Q: What does PBEsol, harmonic, at constant volume give for hexagonal DyAuIn intermetallic in P-62m?
A: The PBEsol harmonic phonon heat capacity C_V at 298 K is 73.2 J/(mol K).

Task: estimate the PBEsol, harmonic, at constant volume result for tetragonal zirconium nitride ZrN in P4/nmm.
Answer: PBEsol harmonic phonon heat capacity C_V at 298 K 41.4 J/(mol K)
As measured, ZrN (cubic, Fm-3m) has a heat capacity of 42 J/(mol K).